| Crystal | Symmetry | Theory | Result |
|---|---|---|---|
| La₃PdAu₂Hg₂In | Amm2 | r2SCAN | magnitude of the In quadrupole coupling constant 61.8 MHz; position of the highest-frequency peak in the indium NQR spectrum 10.2 MHz |
| CaMg2Rh2 | P4/mbm | r2SCAN | magnitude of the Mg quadrupole coupling constant 3.11 MHz; position of the highest-frequency peak in the magnesium NQR spectrum 0.843 MHz; main component Vzz of the EFG tensor at Rh -9.27 ×10²¹ V/m²; ηQ(Rh) 0.72 |
| LaNiRh | Imma | r2SCAN | magnitude of the Ni quadrupole coupling constant 12.4 MHz; position of the highest-frequency peak in the nickel NQR spectrum 6.89 MHz; main component Vzz of the EFG tensor at Rh -11.6 ×10²¹ V/m²; ηQ(Rh) 0.37 |
| Hg6As2Br2Cl | P-1 | r2SCAN+rVV10 | magnitude of the Br quadrupole coupling constant 249 MHz; position of the highest-frequency peak in the bromine NQR spectrum 125 MHz; main component Vzz of the EFG tensor at Cl -9.70 ×10²¹ V/m²; ηQ(Cl) 0.21; magnitude of the Cl quadrupole coupling constant 19.2 MHz; position of the highest-frequency peak in the chlorine NQR spectrum 9.65 MHz |
| BaSr₂GeI₈ | P2/m | r2SCAN+rVV10 | magnitude of the Sr quadrupole coupling constant 6.62 MHz; position of the highest-frequency peak in the strontium NQR spectrum 1.05 MHz; main component Vzz of the EFG tensor at Ge 2.06 ×10²¹ V/m²; ηQ(Ge) 0.20; magnitude of the Ge quadrupole coupling constant 9.77 MHz; position of the highest-frequency peak in the germanium NQR spectrum 1.62 MHz |
| LaBiO₃ | R3c | r2SCAN | magnitude of the Bi quadrupole coupling constant 492 MHz; position of the highest-frequency peak in the bismuth NQR spectrum 82.0 MHz; main component Vzz of the EFG tensor at O 6.04 ×10²¹ V/m²; ηQ(O) 0.26; magnitude of the O quadrupole coupling constant 3.74 MHz; position of the highest-frequency peak in the oxygen NQR spectrum 1.11 MHz |
| Zr6CoNi | Amm2 | r2SCAN | magnitude of the Ni quadrupole coupling constant 24.2 MHz; position of the highest-frequency peak in the nickel NQR spectrum 12.2 MHz |
| ZnNb₂Se₄ | C2/m | r2SCAN | magnitude of the Nb quadrupole coupling constant 17.0 MHz; position of the highest-frequency peak in the niobium NQR spectrum 2.83 MHz |
| Ba₃La₂MoO₉ | P3̄m1 | r2SCAN | magnitude of the Mo quadrupole coupling constant 0.493 MHz; position of the highest-frequency peak in the molybdenum NQR spectrum 0.148 MHz |
| Zr₁₀Al₆O | P3̄1m | r2SCAN | magnitude of the O quadrupole coupling constant 0.401 MHz; position of the highest-frequency peak in the oxygen NQR spectrum 0.120 MHz |
| C₁₀H₁₂MnN₆O₂Se₂ | P2₁/c | r2SCAN+rVV10 | magnitude of the O quadrupole coupling constant 8.41 MHz; position of the highest-frequency peak in the oxygen NQR spectrum 2.34 MHz; main component Vzz of the EFG tensor at Se 56.6 ×10²¹ V/m²; ηQ(Se) 0.03 |
| NbCuIn | I4mm | r2SCAN | magnitude of the Cu quadrupole coupling constant 1.87 MHz; position of the highest-frequency peak in the copper NQR spectrum 0.937 MHz; main component Vzz of the EFG tensor at In -6.90 ×10²¹ V/m²; ηQ(In) 0.00; magnitude of the In quadrupole coupling constant 129 MHz; position of the highest-frequency peak in the indium NQR spectrum 21.5 MHz |
| MgInSn₂Se₅ | Cmc2₁ | r2SCAN+rVV10 | magnitude of the In quadrupole coupling constant 134 MHz; position of the highest-frequency peak in the indium NQR spectrum 22.0 MHz |
| CaN₂F₂ | C2/m | r2SCAN+rVV10 | magnitude of the N quadrupole coupling constant 5.68 MHz; position of the highest-frequency peak in the nitrogen NQR spectrum 4.28 MHz; main component Vzz of the EFG tensor at F -1.42 ×10²¹ V/m²; ηQ(F) 0.05 |
| Cr₂RuIr₉ | P4/mmm | r2SCAN | magnitude of the Ru quadrupole coupling constant 4.79 MHz; position of the highest-frequency peak in the ruthenium NQR spectrum 1.44 MHz |
| C₂₀H₁₀Cl₂N₂O₂ | P1̄ | r2SCAN+rVV10 | magnitude of the N quadrupole coupling constant 3.31 MHz; position of the highest-frequency peak in the nitrogen NQR spectrum 2.76 MHz; main component Vzz of the EFG tensor at Cl 34.6 ×10²¹ V/m²; ηQ(Cl) 0.14; magnitude of the Cl quadrupole coupling constant 68.3 MHz; position of the highest-frequency peak in the chlorine NQR spectrum 34.3 MHz |
| Sc₄MgIr₂Zn | R3̄m | r2SCAN | magnitude of the Zn quadrupole coupling constant 1.60 MHz; position of the highest-frequency peak in the zinc NQR spectrum 0.480 MHz |
| LaMnCuP2 | I-4m2 | r2SCAN | magnitude of the Mn quadrupole coupling constant 7.08 MHz; position of the highest-frequency peak in the manganese NQR spectrum 2.12 MHz; main component Vzz of the EFG tensor at Cu 1.08 ×10²¹ V/m²; ηQ(Cu) 0.05; magnitude of the Cu quadrupole coupling constant 5.76 MHz; position of the highest-frequency peak in the copper NQR spectrum 2.88 MHz |
| CaMnF₆ | C2/m | r2SCAN+U | magnitude of the Mn quadrupole coupling constant 0.344 MHz; position of the highest-frequency peak in the manganese NQR spectrum 0.092 MHz |
| K₈H₃Br₄Cl | R3̄m | r2SCAN+rVV10 | magnitude of the Cl quadrupole coupling constant 2.17 MHz; position of the highest-frequency peak in the chlorine NQR spectrum 1.08 MHz |
| ZrTa₂P | Cmcm | r2SCAN | magnitude of the Ta quadrupole coupling constant 1120 MHz; position of the highest-frequency peak in the tantalum NQR spectrum 222 MHz; main component Vzz of the EFG tensor at P 0.97 ×10²¹ V/m²; ηQ(P) 0.80 |
| MgIn₂TiO₆ | R3 | r2SCAN | magnitude of the Ti quadrupole coupling constant 9.45 MHz; position of the highest-frequency peak in the titanium NQR spectrum 2.02 MHz |
| Cs₂BeHfTe₄ | Fddd | r2SCAN+rVV10 | magnitude of the Be quadrupole coupling constant 0.085 MHz; position of the highest-frequency peak in the beryllium NQR spectrum 0.043 MHz; main component Vzz of the EFG tensor at Hf -5.73 ×10²¹ V/m²; ηQ(Hf) 0.54; magnitude of the Hf quadrupole coupling constant 467 MHz; position of the highest-frequency peak in the hafnium NQR spectrum 97.0 MHz |
| Rb2CuBr3Cl | Immm | r2SCAN+U+rVV10 | magnitude of the Cu quadrupole coupling constant 43.4 MHz; position of the highest-frequency peak in the copper NQR spectrum 21.7 MHz; main component Vzz of the EFG tensor at Cl 16.5 ×10²¹ V/m²; ηQ(Cl) 0.10; magnitude of the Cl quadrupole coupling constant 32.5 MHz; position of the highest-frequency peak in the chlorine NQR spectrum 16.3 MHz |